[strained cells' stresses (r²SCAN+rVV10)] Bi4GeTe7 (P-3m1): longitudinal modulus C_L as entered in AMSET = 59 GPa